Computed values

Within PET-OMAD-S+D3(BJ) (machine-learned potential), tetragonal ZnSe (I-4m2, no. 119) is found to have a unit cell volume of 86.65 Å³ and a number of formula units Z of 2.

CuNb3O8 (C2/m) was studied in r2SCAN+rVV10, where its unit cell volume (24 atoms) equals 391.2 Å³.

Ti2Ga (P63/mmc) was studied in optB88-vdW, where its unit cell volume (Z = 2) equals 96.00 Å³.

orthorhombic CuAuTe (Cmcm, no. 63) was studied in PBEsol, where its cell volume V equals 260.3 Å³ and its number of formula units Z equals 4.

rhombohedral Cm<sub>2</sub>TeI<sub>2</sub> (R-3m, no. 166) was studied in r2SCAN+rVV10, where its unit cell volume (hexagonal axes) equals 527.2 Å³ and its number of atoms in the cell equals 15.

Within r²SCAN, monoclinic Ti<sub>2</sub>Al<sub>2</sub>C<sub>3</sub> (C2/m, no. 12) is found to have a conventional cell volume of 158.5 Å³ and a number of formula units Z of 2.

trigonal Ta<sub>3</sub>Nb<sub>3</sub>C<sub>2</sub>P<sub>4</sub> (P-3m1, no. 164) was studied in MACE-MPA-0 (machine-learned potential), where its conventional cell volume equals 170.1 Å³, its number of formula units Z equals 1 and its volume per atom equals 14.17 Å³.

tetragonal Ba<sub>2</sub>TlNbO<sub>6</sub> (I4/m, no. 87) was studied in LDA, where its unit-cell volume (20 atoms) equals 289.8 Å³.

tetragonal Ag<sub>16</sub>Mg<sub>7</sub>ZnGe<sub>8</sub>O<sub>32</sub> (I-4, no. 82) was studied in r²SCAN, where its unit cell volume equals 1759 Å³ and its number of formula units Z equals 2.

beta-InSe (P63/mmc) was studied in PET-OMAD-S+D3(BJ) (machine-learned potential), where its unit cell volume equals 220.0 Å³, its number of formula units Z equals 4 and its volume per atom equals 27.50 Å³.

Within HSE12, orthorhombic Rb<sub>3</sub>ClBr<sub>2</sub> (Immm, no. 71) is found to have a unit cell volume of 484.2 Å³ and a number of formula units Z of 2.

monoclinic CoNiAl<sub>2</sub> (P2<sub>1</sub>, no. 4) was studied in WC, where its cell volume V equals 96.12 Å³ and its number of formula units Z equals 2.

Mg2Sm6Fe3Al (P63cm) was studied in PBE, where its conventional cell volume equals 565.9 Å³ and its number of formula units Z equals 2.

cubic Pt<sub>3</sub>Au (Pm-3m, no. 221) was studied in r²SCAN, where its unit cell volume equals 63.35 Å³, its number of atoms in the cell equals 4 and its volume per atom equals 15.84 Å³.

tetragonal LaRu<sub>4</sub>B<sub>4</sub> (P4<sub>2</sub>/n, no. 86) was studied in r²SCAN, where its cell volume V (Z = 2) equals 228.1 Å³.

orthorhombic Ir<sub>3</sub>CoO<sub>6</sub> (Cmmm, no. 65) was studied in PBE+U, where its unit cell volume (Z = 2) equals 230.4 Å³ and its volume per atom equals 11.52 Å³.

rhombohedral Bi2Te3 (R-3m) was studied in optB86b-vdW, where its unit cell volume (hexagonal axes, Z = 3) equals 521.1 Å³ and its volume per atom equals 34.74 Å³.

Cu3Au-type ScIr<sub>3</sub> was studied in r²SCAN, where its volume of the unit cell (4 atoms) equals 60.16 Å³.

Within r²SCAN, tetragonal ZrNi<sub>15</sub>Si<sub>4</sub> (P4/mmm, no. 123) is found to have a volume of the conventional unit cell of 217.6 Å³ and a number of atoms in the cell of 20.

Within PET-OMat-S (machine-learned potential), monoclinic MnNiO<sub>2</sub> (P2/m, no. 10) is found to have a unit cell volume of 41.87 Å³ and a number of atoms in the cell of 4.

tetradymite (Bi<sub>2</sub>Te<sub>2</sub>S) was studied in LDA, where its volume of the conventional unit cell (hexagonal axes) equals 448.1 Å³ and its number of formula units Z equals 3.

orthorhombic SrRhNi (Imma, no. 74) was studied in HISS, where its unit cell volume equals 210.5 Å³, its number of atoms in the cell equals 12 and its volume per atom equals 17.54 Å³.

Mn2NiAuBi2 (P-4m2) was studied in r²SCAN, where its unit-cell volume equals 126.6 Å³ and its number of formula units Z equals 1.

Within r2SCAN+rVV10, orthorhombic CsScO<sub>2</sub> (Pbca, no. 61) is found to have a cell volume V (64 atoms) of 1292 Å³ and a volume per atom of 20.19 Å³.